1. NbMnAs [P-62m]: PET-OMat-S (machine-learned potential) (remark: not the ground state) unit cell volume 133.9 Å³, number of atoms in the cell 9, volume per atom 14.88 Å³
2. CuPt-ordered In2PAs: PBEsol volume of the conventional unit cell (hexagonal axes) 321.5 Å³, number of formula units Z 3
3. Mo3TaW4 [Pm, No. 6]: EAM (force field) volume of the unit cell (8 atoms) 134.3 Å³
4. Al9WNbHf [Fmm2, No. 42]: PET-OMAD-S (machine-learned potential) unit cell volume (Z = 4) 753.3 Å³, volume per atom 15.69 Å³
5. HfBe2 [I41/amd]: r²SCAN unit cell volume 157.2 Å³, number of formula units Z 4
6. Cs4Mg2Cd2As3P [Fmm2]: PET-MAD-S 1.6 (machine-learned potential) unit cell volume 1476 Å³, number of atoms in the cell 48
7. ordered Sn0.5Si0.5O2 [C2, No. 5]: PBE volume of the conventional unit cell 438.8 Å³, number of atoms in the cell 24
8. K2TeAt4 [I4/mmm, No. 139]: r²SCAN+rVV10 volume of the conventional unit cell 639.5 Å³, number of atoms in the cell 14, volume per atom 45.68 Å³
9. Ag8Re [I4/mmm, No. 139]: MACE-MPA-0 (machine-learned potential) conventional cell volume (Z = 2) 318.2 Å³
10. Al5Cu3Ni2 [P4/mmm, No. 123]: r²SCAN unit cell volume 124.3 Å³, number of formula units Z 1
11. Cd3MgS3Se [Pmmm, No. 47]: PBEsol conventional cell volume (8 atoms) 159.3 Å³, volume per atom 19.92 Å³
12. β-vanadium(V) oxide: r²SCAN+U unit cell volume 163.0 Å³, number of formula units Z 2, volume per atom 11.64 Å³
13. CaAl2SnO6 [R3]: LDA unit-cell volume (hexagonal axes) 301.0 Å³, number of formula units Z 3
14. TiBaSi3O9 [P-6c2, No. 188]: HSE06+D3 unit cell volume 367.1 Å³, number of atoms in the cell 28
15. Na2O2 [P-62m]: r²SCAN unit cell volume (12 atoms) 145.6 Å³
16. CuLaSiTe4 [Cc, No. 9]: HSE06+D3 conventional cell volume 802.5 Å³, number of formula units Z 4
17. AlYCO [R-3m, No. 166]: PBEsol volume of the conventional unit cell (hexagonal axes) 316.3 Å³, number of atoms in the cell 24
18. KH4WNS4 [I-4, No. 82]: optPBE-vdW unit cell volume 445.4 Å³, number of atoms in the cell 22
19. CuCdAuSiTe4 [I-4]: HSE06+D3 unit-cell volume 447.5 Å³, number of atoms in the cell 16
20. In2AlP2Sb [I-4m2]: PBEsol volume of the conventional unit cell 314.6 Å³, number of atoms in the cell 12, volume per atom 26.21 Å³
21. In6AlSb7 [R3]: PBE unit cell volume (hexagonal axes, 42 atoms) 1490 Å³
22. Ga2PAs [Pca2_1, No. 29]: PET-OMat-S (machine-learned potential) unit cell volume 328.3 Å³, number of formula units Z 4
23. Zr2TeSe3Cl4 [Cm]: rVV10 unit cell volume 525.7 Å³, number of atoms in the cell 20, volume per atom 26.28 Å³
24. ordered W3Se0.5S1.5 [Amm2, No. 38]: rVV10 cell volume V 352.4 Å³, number of atoms in the cell 20, volume per atom 17.62 Å³
25. B2Al2NAsP2 [C2, No. 5]: MS1 unit cell volume (16 atoms) 219.9 Å³
26. Eu2STe [P4/mmm, No. 123]: PBE (remark: doubtful) unit cell volume 121.5 Å³, number of formula units Z 1
27. MnAu5Al [P4/mmm]: PBEsol cell volume 120.2 Å³, number of atoms in the cell 7
28. RhAsO4 [Cmmm, No. 65]: r²SCAN cell volume V (12 atoms) 118.9 Å³
29. Ag4Si [Im-3m]: PBEsol unit-cell volume (Z = 2) 192.9 Å³
30. GaCdPd6 [P-6m2, No. 187]: HSE06 volume of the unit cell (Z = 1) 123.3 Å³
31. TiNb4Mo3 [P4/mmm]: r²SCAN unit-cell volume (8 atoms) 134.2 Å³, volume per atom 16.77 Å³
32. Sn2Zn2CaBa [P-3m1, No. 164]: LDA cell volume (6 atoms) 151.4 Å³